Calculated properties

LiSnGaF6 (#149); PBEsol; cell volume: 118.6 Å³; number of atoms in the cell: 9
Sr2CrOsO6 (#11); r²SCAN+U; volume of the conventional unit cell: 238.6 Å³; number of atoms in the cell: 20; volume per atom: 11.93 Å³
Co2Al5 (#194); PET-MAD-S 1.6 (machine-learned potential); conventional cell volume (28 atoms): 377.8 Å³
BaAlBO4 (#146); PBEsol; volume of the unit cell (hexagonal axes): 278.9 Å³; number of atoms in the cell: 21
parkerite-type Ni3Bi2Se2; r²SCAN+rVV10; cell volume: 534.5 Å³; number of atoms in the cell: 28
CdHgSe2 (#31); PBEsol; unit cell volume: 228.7 Å³; number of formula units Z: 2; volume per atom: 28.58 Å³
Cs2Na(CO3)F (#5); r²SCAN; unit cell volume: 606.7 Å³; number of formula units Z: 4
ordered W0.5Mo0.5 (#166); RPBE; volume of the conventional unit cell (hexagonal axes, 6 atoms): 99.89 Å³; volume per atom: 16.65 Å³
Ca2Co11O22 (P1); r²SCAN+U; unit cell volume (Z = 1): 403.5 Å³
Mg3NbAu4 (#123); OFR2; volume of the unit cell: 136.3 Å³; number of formula units Z: 1
RuPtAl2 (Pmmm); r²SCAN+SOC; unit cell volume (4 atoms): 54.65 Å³; volume per atom: 13.66 Å³
ordered Ga0.75Al0.25N (#160); HSEsol+SOC; unit cell volume (hexagonal axes, 24 atoms): 262.0 Å³; volume per atom: 10.92 Å³
CuCrNI (#160); LDA (remark: not the ground state); volume of the conventional unit cell (hexagonal axes, 12 atoms): 200.7 Å³
FeBiTe (P21/c); r²SCAN; volume of the unit cell: 260.9 Å³; number of atoms in the cell: 12; volume per atom: 21.75 Å³
Ca2NiWO6 (I4/m); PBE; unit cell volume (Z = 2): 235.9 Å³; volume per atom: 11.80 Å³
Ga3NSb2 (#119); HSE06; unit cell volume (12 atoms): 263.0 Å³
UMn4B4 (#71); r²SCAN; unit-cell volume (18 atoms): 183.1 Å³
Mg2ZrTiO6 (R3); PBEsol; unit cell volume (hexagonal axes): 323.8 Å³; number of formula units Z: 3; volume per atom: 10.79 Å³
Ta2Nb4C3S3 (#15); r²SCAN; unit cell volume: 661.4 Å³; number of formula units Z: 4
MgCo3O4 (#38); r²SCAN (remark: not the ground state); cell volume V (16 atoms): 196.6 Å³; volume per atom: 12.28 Å³
RbCoNbSe3 (#11); r²SCAN; cell volume V (Z = 2): 294.4 Å³
Ba4Cu3Ge20 (#223); r²SCAN0; unit cell volume: 1209 Å³; number of atoms in the cell: 54; volume per atom: 22.39 Å³
K2CrOCl5 (Cm); HSE06; cell volume V (18 atoms): 503.3 Å³
Zr2VN3 (#38); PBEsol; unit cell volume: 130.3 Å³; number of atoms in the cell: 12; volume per atom: 10.86 Å³